Simulation summary

## zincblende cadmium telluride, zirconium hopping between interstitial positions, q = +4
DFT (r2SCAN) results
remark: this method missed its lab check
migration barrier (in all three dimensions): 1.53 eV